Simulation summary

| formula | space group | case | theory | remark | result |
|---|---|---|---|---|---|
| 4H-Ge | - | substitutional As dopant, Wyckoff 4f, x = 1/3, y = 2/3, z = 0.16, chemical potentials most favourable to this defect | r2SCAN with HSE06 band edges | - | energy of formation for net charge +1 with the electron chemical potential at the VBM 0.29 eV; energy of formation for net charge 0 with the electron chemical potential at the VBM 0.86 eV; energy of formation for net charge -1 with the electron chemical potential at the VBM 2.06 eV |
| La$_3$SbS$_6$ | Cmc2$_1$ | H interstitial defect, at the chemical potential limit most favorable to the defect | r2SCAN+rVV10 with HSE06 band edges | further charges may be stable | energy of formation for net charge +1 with the electron chemical potential at the VBM 0.36 eV; energy of formation for net charge -1 with the electron chemical potential at the VBM 1.81 eV |
| CuAlS2 | P-4m2 | Gd on Cu's site, in the growth that favours it most | r2SCAN with HSE06 band edges | further charges may be stable | energy of formation for net charge +1 with the electron chemical potential at the VBM 2.43 eV; energy of formation for net charge 0 with the electron chemical potential at the VBM 3.88 eV; energy of formation for net charge -1 with the electron chemical potential at the VBM 6.51 eV; energy of formation for net charge -2 with the electron chemical potential at the VBM 9.14 eV; energy of formation for net charge -3 with the electron chemical potential at the VBM 12.60 eV |
| 4H-SiC | - | Fe incorporated on the Si sublattice, Wyckoff position 2b at (1/3, 2/3, 0.25), growth conditions that minimize the defect formation energy | r2SCAN with HSE06 band edges | - | energy of formation for net charge +2 with the electron chemical potential at the VBM 2.03 eV; energy of formation for net charge +1 with the electron chemical potential at the VBM 2.38 eV; energy of formation for net charge 0 with the electron chemical potential at the VBM 3.30 eV; energy of formation for net charge -1 with the electron chemical potential at the VBM 4.73 eV; energy of formation for net charge -2 with the electron chemical potential at the VBM 7.86 eV |
| Au$_3$ScO$_6$ | P$\bar{1}$ | Au self-interstitial, host decomposition products as atomic reservoirs | r2SCAN with HSE06 band edges | further charges may be stable | energy of formation for net charge +3 with the electron chemical potential at the VBM 1.22 eV; energy of formation for net charge +2 with the electron chemical potential at the VBM 1.77 eV; energy of formation for net charge +1 with the electron chemical potential at the VBM 2.47 eV; energy of formation for net charge 0 with the electron chemical potential at the VBM 3.50 eV; energy of formation for net charge -1 with the electron chemical potential at the VBM 5.35 eV |
| Ag$_3$PS$_4$ | Pmn2$_1$ | Ni incorporated on the Ag sublattice, Wyckoff site 4b, x = 0.22, y = 0.3, z = 0.45, growth conditions minimizing the defect formation energy | r2SCAN with HSE06 band edges | - | energy of formation for net charge +1 with the electron chemical potential at the VBM 0.18 eV; energy of formation for net charge 0 with the electron chemical potential at the VBM 0.85 eV; energy of formation for net charge -1 with the electron chemical potential at the VBM 2.68 eV |
| SrZrO3 | Pnma | O vacancy, site 4c at 0.48 0.25 0.57, in the growth that favours it most | r2SCAN with HSE06 band edges | further charges may be stable | energy of formation for net charge +2 with the electron chemical potential at the VBM -7.01 eV; energy of formation for net charge +1 with the electron chemical potential at the VBM -3.41 eV; energy of formation for net charge 0 with the electron chemical potential at the VBM 1.15 eV |
| Mg2GaPN4 | Pmn21 | C on N's site, site 4b at 0.22 0.81 0.09, in the growth that favours it most | r2SCAN with HSE06 band edges | - | energy of formation for net charge 0 with the electron chemical potential at the VBM 2.32 eV; energy of formation for net charge -1 with the electron chemical potential at the VBM 4.17 eV |
| Cs3Tb2DyS6 | C2/m | Mg on Tb's site, in the growth that favours it most | r2SCAN+rVV10 with HSE06 band edges | - | energy of formation for net charge +1 with the electron chemical potential at the VBM 0.99 eV; energy of formation for net charge 0 with the electron chemical potential at the VBM 1.53 eV; energy of formation for net charge -1 with the electron chemical potential at the VBM 2.18 eV |
| anatase TiO2 | I41/amd | interstitial Mg, in the growth that favours it most | r2SCAN with HSE06 band edges | further charges may be stable | energy of formation for net charge +2 with the electron chemical potential at the VBM -6.13 eV; energy of formation for net charge +1 with the electron chemical potential at the VBM -2.51 eV; energy of formation for net charge 0 with the electron chemical potential at the VBM 1.12 eV |
| Na$_3$As | P6$_3$/mmc | C incorporated on the As sublattice, at the chemical potential limit most favorable to the defect | r2SCAN with HSE06 band edges | - | energy of formation for net charge +3 with the electron chemical potential at the VBM 2.93 eV; energy of formation for net charge +2 with the electron chemical potential at the VBM 2.72 eV; energy of formation for net charge +1 with the electron chemical potential at the VBM 3.25 eV; energy of formation for net charge 0 with the electron chemical potential at the VBM 3.94 eV; energy of formation for net charge -1 with the electron chemical potential at the VBM 5.27 eV |
| Ag8GeS6 | Pna21 | F on S's site, site 4a at 0.24 0.73 0.11, in the growth that favours it most | r2SCAN with HSE06 band edges | - | energy of formation for net charge +1 with the electron chemical potential at the VBM -0.37 eV; energy of formation for net charge 0 with the electron chemical potential at the VBM 1.16 eV; energy of formation for net charge -1 with the electron chemical potential at the VBM 2.87 eV |
| Sm(SeO$_3$)Cl | Pnma | Cl self-interstitial, host decomposition products as atomic reservoirs | r2SCAN with HSE06 band edges | further charges may be stable | energy of formation for net charge +2 with the electron chemical potential at the VBM 1.08 eV; energy of formation for net charge +1 with the electron chemical potential at the VBM 0.68 eV; energy of formation for net charge 0 with the electron chemical potential at the VBM 2.33 eV; energy of formation for net charge -1 with the electron chemical potential at the VBM 3.98 eV |
| ordered SnTe$_{0.5}$S$_{1.5}$ | C2/m | Te antisite on the Sn site, Wyckoff position 4g (0, 0.25, 0), chemical potential limit giving the lowest defect formation energy | r2SCAN+rVV10 with HSE06 band edges | further charges may be stable | energy of formation for net charge 0 with the electron chemical potential at the VBM 0.59 eV |
| α-Tb$_2$S$_3$ | - | O incorporated on the S sublattice, Wyckoff 4c, x = 0.27, y = 0.25, z = 0.2, in the chemical potential limit that most favors the defect | r2SCAN with HSE06 band edges | - | energy of formation for net charge +2 with the electron chemical potential at the VBM 1.41 eV; energy of formation for net charge 0 with the electron chemical potential at the VBM 1.25 eV |
| Hg$_2$BeTe$_3$ | Cmc2$_1$ | Li incorporated on the Hg sublattice, at the chemical potential limit most favorable to the defect | r2SCAN+rVV10 with HSE06 band edges | - | energy of formation for net charge 0 with the electron chemical potential at the VBM 0.49 eV; energy of formation for net charge -1 with the electron chemical potential at the VBM 0.51 eV |